When monoclinic Na6Sn2Se7 (#15) is calculated with r2SCAN+rVV10, the unit-cell volume is 1645 Å³ and the number of atoms in the cell is 60.
We ran DFT (LDA) on cubic SrTiO3 (Pm-3m) and found that its unit-cell volume (5 atoms) is 57.58 Å³ and its volume per atom is 11.52 Å³.
We ran MACE-MPA-0 (machine-learned potential) on orthorhombic HfZrMo2N4 (#25) (remark: doubtful: it relaxed to a cell whose proportions differ from the given one's by over 8%) and found that its unit-cell volume (8 atoms) is 88.67 Å³ and its volume per atom is 11.08 Å³.
When orthorhombic SrMgSiO4 (#62) is calculated with DFT (r2SCAN), the unit-cell volume is 370.4 Å³ and the number of atoms in the cell is 28.
We ran DFT (PBE) on V2WB4 (Immm) and found that its unit-cell volume is 125.4 Å³, its number of atoms in the cell is 14 and its volume per atom is 8.960 Å³.
We ran r2SCAN+rVV10 on orthorhombic Ba2LaRh3Si3 (#59) and found that its unit-cell volume is 465.7 Å³ and its number of formula units Z is 2.
We ran PET-OMat-S (machine-learned potential) on WRh3 (Pmmn) and found that its unit-cell volume is 115.0 Å³ and its number of atoms in the cell is 8.
We ran r2SCAN+rVV10 on tetragonal K3VSe4 (#121) and found that its unit-cell volume is 620.8 Å³ and its number of formula units Z is 2.
When rhombohedral Y3ScP4 (#166) is calculated with DFT (r2SCAN), the unit-cell volume (hexagonal axes, 48 atoms) is 1051 Å³ and the volume per atom is 21.89 Å³.
We ran r2SCAN+rVV10 on monoclinic Na2Cu2CrTe4 (#12) and found that its unit-cell volume (18 atoms) is 432.4 Å³.
We ran MACE-MPA-0 (machine-learned potential) on EuC6 (P63/mmc) and found that its unit-cell volume (14 atoms) is 152.2 Å³.
When BaSrCa2Rh (P4/mmm) is calculated with DFT (r2SCAN), the unit-cell volume (5 atoms) is 196.1 Å³ and the volume per atom is 39.22 Å³.
When SnGe (F-43m) is calculated with DFT (PBEsol), the unit-cell volume is 228.8 Å³, the number of formula units Z is 4 and the volume per atom is 28.60 Å³.
When Rb2KPdCl4F2 (C2/m) is calculated with DFT (r2SCAN), the unit-cell volume (20 atoms) is 510.5 Å³.
When trigonal ZrTi7O4 (#156) is calculated with DFT (r2SCAN), the unit-cell volume (12 atoms) is 152.1 Å³.
We ran EAM (force field) on tetragonal Ti2CuAl (#123) and found that its unit-cell volume is 64.08 Å³ and its number of formula units Z is 1.